two-layer pseudowollastonite (monocalcium silicate), Dy replacing Ca (DyCa), site 8f at 0.09 0.24 0.5, in the growth that favours it most | r²SCAN with HSE06 band edges | E$_{form}$ (E$_F$ at midgap) -0.93 eV
Ag$_3$Cu$_3$P$_2$S$_8$ (space group P1), Cd replacing Ag (CdAg), site 1a at 0.01 0.47 0.74, in the growth that favours it most | r²SCAN with HSE06 band edges (remark: further charges may be stable) | E$_{form}$ (E$_F$ at midgap) 0.96 eV
alpha-germanium(II) telluride, Ge self-interstitial (Ge$_{\mathrm{i}}$), in the growth that favours it most | r²SCAN+rVV10 with HSE06 band edges | E$_{form}$ (E$_F$ at midgap) 2.17 eV
MgSn2O3 (space group Pnma), Cl on O's site, site 4c at 0.04 0.25 0.27, in the growth that favours it most | r²SCAN with HSE06 band edges (remark: further charges may be stable) | E$_{form}$ (E$_F$ at midgap) 1.28 eV